Calculated properties

Calculations on L12 CrPd3 (Pm-3m) with DFT (r2SCAN) yield a conventional cell volume (4 atoms) of 58.96 Å³ and a volume per atom of 14.74 Å³.